## VOF2 in P4/nmm
r2SCAN+U results
D_calc: 3.15 g/cm^3
experimental value: VOF2 (phase not stated): density = 3.396 g/cm³ (293 K, pycnometry)